Calculated properties

Q: What does r2SCAN meta-GGA give for a neutral La monovacancy in LaNiP [P63/mmc] (site 2b at 0 0 0.25, La-rich)?
A: The formation energy is 4.07 eV.

Task: estimate the BEEF-vdW result for neutral Zn on the La site in La2Zn4GaAl3 [P-4m2] (30-atom cell, from the pure elements) (remark: doubtful: it includes the strain energy of another functional's geometry).
Answer: formation energy 3.91 eV

Q: What does SOGGA give for a neutral O interstitial in MnNi14Sn [P4/mmm] (32-atom cell, from the pure elements) (remark: doubtful: it includes the strain energy of another functional's geometry)?
A: The formation energy is 0.74 eV.

Task: estimate the MACE-MPA-0 (machine-learned potential) result for a neutral N monovacancy (site 2 of 7) in In8N7As [Pm] (32-atom cell, from the pure elements).
Answer: formation energy 1.22 eV

Task: estimate the AM05 result for neutral interstitial K in K2Li2PbO4 [C2/m] (27-atom cell, from the pure elements) (remark: doubtful: it includes the strain energy of another functional's geometry).
Answer: formation energy 1.68 eV

Task: estimate the r2SCAN meta-GGA result for a neutral Cd monovacancy in K6CdTe4 [P63mc] (44-atom cell, from the pure elements).
Answer: formation energy 3.40 eV

In the lab, Fe (α, Im-3m) shows a vacancy formation energy of 1.6 eV (paramagnetic).
Task: estimate the r2SCAN meta-GGA result for a neutral Fe vacancy in bcc Fe [Im-3m] (Fe-rich).
Answer: formation energy 2.01 eV

Q: What does GGA-PBEsol give for neutral Hf on the Pt site (next to 12 Pt) in HfPt7 [C2/m] (32-atom cell, Pt-rich) (remark: doubtful)?
A: The formation energy is 0.90 eV.

Q: What does r2SCAN meta-GGA give for a neutral Mn monovacancy in YMnSi [P4/nmm] (Mn-rich)?
A: The formation energy is 1.75 eV.

Q: What does HSE06 hybrid DFT give for a neutral Al monovacancy (site 3 of 3) in Sc4Al3N7 [Cm] (42-atom cell, from the pure elements) (remark: doubtful: it includes the strain energy of another functional's geometry)?
A: The formation energy is 8.80 eV.